DFT results

- Pb3In2Br8 in C2/m, No. 12: r2SCAN+rVV10 splitting of the top two valence bands 0.38 eV